1. Au2 Nb1 Zr1 (space group Amm2): PBE unit cell volume 150.3 Å³, number of atoms in the cell 8